First-principles data

ErLi3Sb2 (No. 164) was studied in r²SCAN, where its average atomic basin volume of lithium from Bader analysis equals 3.8 Å³, its average atomic basin volume of erbium from Bader analysis equals 17.9 Å³ and its average atomic basin volume of antimony from Bader analysis equals 48.2 Å³. BaZnS2O8 (No. 147) was studied in r²SCAN, where its u_rms of O along c at 298 K equals 0.117 Å and its rms displacement of O perpendicular to c at 298 K equals 0.105 Å.